DFT results

- BaMo3Se3 (space group P63/m, #176): r²SCAN unit cell volume (14 atoms) 318.1 Å³, volume per atom 22.72 Å³
- RbSnInCl6 (space group P312): HISS unit cell volume 307.0 Å³, number of atoms in the cell 9, volume per atom 34.11 Å³